Calculated properties

ZrTa2Fe3 (space group P4/mmm) (+2.4% biaxial strain in the (001) plane) was studied in PBEsol+DMFT, where its Sommerfeld coefficient γ equals 37.710 mJ/(mol K²). Within PBEsol+DMFT, NiAlCu3 (space group Cm) is found to have a Sommerfeld coefficient γ of 5.450 mJ/(mol K²). Within PBEsol+DMFT, Sr2NbO4 (space group I4/mmm) (at 5 GPa) is found to have a Sommerfeld coefficient γ of 12.257 mJ/(mol K²). ScNb2Mo (space group Immm) was studied in PBEsol+DMFT, where its Sommerfeld coefficient γ equals 15.080 mJ/(mol K²). MoCrAsP3 (space group Cm) was studied in PBEsol+DMFT, where its Sommerfeld coefficient γ equals 6.114 mJ/(mol K²). Within PBEsol+DMFT, Ir2CoPdSi2 (space group P3m1) is found to have a Sommerfeld coefficient γ of 26.100 mJ/(mol K²). Within PBEsol+DMFT, TiAlNb2O8 (space group C222) is found to have a Sommerfeld coefficient γ of 16.48 mJ/(mol K²). CaPdCuGa2 (space group I-4m2) was studied in PBEsol+DMFT, where its Sommerfeld coefficient γ equals 5.085 mJ/(mol K²). Within PBEsol+DMFT, BaRh2Sb2 (space group I4/mmm) is found to have a Sommerfeld coefficient γ of 12.585 mJ/(mol K²). Within PBEsol+DMFT, CoNi3 (space group R-3m) (+2.4% biaxial strain in the (0001) plane, other dimensions held) is found to have a Sommerfeld coefficient γ of 84.32 mJ/(mol K²). Within PBEsol+DMFT, LaMnAl4 (space group Pmma) is found to have a Sommerfeld coefficient γ of 51.852 mJ/(mol K²). Within PBEsol+DMFT, Pd2NiSi2 (space group P3m1) is found to have a Sommerfeld coefficient γ of 11.535 mJ/(mol K²).